Calculated properties

compound	symmetry	method	rms electron speed at EF [×10⁶ m/s]	logarithmic average phonon frequency ω_log [meV]	λ-weighted rms phonon frequency √⟨ω²⟩ [meV]	λ⟨(ħω)²⟩ [meV²]	phonon energy at which the cumulative electron-phonon coupling λ(ω) reaches half its total [meV]	ħω_max [meV]
tetragonal Sc2Ni2Sn	No. 127	r2SCAN	0.41	16	19	160	16	32
orthorhombic LaRu2B2	No. 70	r2SCAN	0.34	21	34	460	18	90